At the r²SCAN level, Au4SrBa4 (C2/m) shows an elastic constant (C46) of -3.5 GPa.
At the r2SCAN+rVV10 and r2SCAN level, TaCu2RbTe4 (Ama2) shows an elastic constant (C11) of 47.4 GPa, an elastic constant (C12) of 9.6 GPa, an elastic constant (C13) of 13.3 GPa, an elastic constant (C22) of 33.2 GPa, an elastic constant (C23) of 17.7 GPa and an elastic constant (C33) of 57.8 GPa.
At the r²SCAN level, Al2ZnCa2 (C2/m) shows an elastic constant (C46) of 1.9 GPa.
According to r2SCAN+rVV10, PtAsS4 (C2/m) has an elastic constant (C11) of 35.7 GPa, an elastic constant (C12) of 13.2 GPa, an elastic constant (C13) of 22.5 GPa, an elastic constant (C22) of 136 GPa, an elastic constant (C23) of 49.1 GPa and an elastic constant (C33) of 119 GPa.
At the r2SCAN+U level, Cr2Si2O7 (C2/m) shows an elastic constant (C46) of 17.6 GPa.
At the r²SCAN level, CuVTe2 (P21/m) shows an elastic constant (C46) of -3.7 GPa.
According to r²SCAN, Ta2Ni3Al (P63/mmc) has an elastic constant (C11) of 347 GPa, an elastic constant (C12) of 124 GPa, an elastic constant (C13) of 150 GPa, an elastic constant (C33) of 370 GPa and an elastic constant (C44) of 92.8 GPa.
According to r2SCAN+rVV10, Ag2BaGeSe3S (P1) has an elastic constant (C11) of 66.3 GPa, an elastic constant (C12) of 33.4 GPa, an elastic constant (C13) of 32.4 GPa, an elastic constant (C22) of 57.7 GPa, an elastic constant (C23) of 33.2 GPa and an elastic constant (C33) of 84.0 GPa.
At the r²SCAN level, WAlLaO6 (P312) shows an elastic constant (C11) of 286 GPa, an elastic constant (C12) of 131 GPa, an elastic constant (C13) of 97.5 GPa, an elastic constant (C33) of 192 GPa, an elastic constant (C44) of 53.5 GPa and an elastic constant (C15) of -29.9 GPa.
According to r2SCAN+rVV10, C7H11NO7 (P2_1) has an elastic constant (C46) of 1.4 GPa.
At the r²SCAN level, Ir3NbCa2 (P6_3/mmc) shows an elastic constant (C11) of 262 GPa, an elastic constant (C12) of 93.8 GPa, an elastic constant (C13) of 115 GPa, an elastic constant (C33) of 252 GPa and an elastic constant (C44) of 37.9 GPa.
According to r²SCAN, SnAg2F7 (C2/c) has an elastic constant (C44) of 13.4 GPa, an elastic constant (C55) of 19.8 GPa, an elastic constant (C66) of 28.9 GPa, an elastic constant (C15) of 12.9 GPa, an elastic constant (C25) of 6.8 GPa and an elastic constant (C35) of 5.2 GPa.